D022 TaAl3 (space group I4/mmm) was studied in HSE06, where its unit cell volume (8 atoms) equals 125.4 Å³ and its volume per atom equals 15.68 Å³.
Within r2SCAN+U+rVV10, strontium lanthanum manganese oxide (SrLaMnO$_4$) (space group Cmmm) is found to have a cell volume of 376.9 Å³ and a number of atoms in the cell of 28.